Simulation summary

Crystal	Space group	Theory	Remark	Magnetic moment [μB per formula unit]
Sm2CoHfO6	P21/c, monoclinic	r2SCAN+U+rVV10	4f moments left out	0.00
V2Ir5Pt	Amm2, orthorhombic	r2SCAN meta-GGA	-	0.00